Computed values

1. monoclinic Au2ZnBi (P2_1/m, #11): r2SCAN meta-GGA unscreened plasma frequency 6.12 eV, rms electron group velocity at E_F 9.38 ×10⁵ m/s, interconnect figure of merit ρλ 13.1 ×10⁻¹⁶ Ω m², minimum plasma frequency 5.76 eV, ħω_p (max) 6.53 eV, figure of merit ρλ along the optimal transport axis 12.5 ×10⁻¹⁶ Ω m²